DFT results

trigonal Ba2Sc8Mg7Zr16C19 (space group P-3m1) | r2SCAN | unit cell volume: 918.8 Å³ | number of formula units Z: 1
trigonal AgZn2 (space group P-3m1) | AM05 | cell volume: 44.09 Å³ | number of formula units Z: 1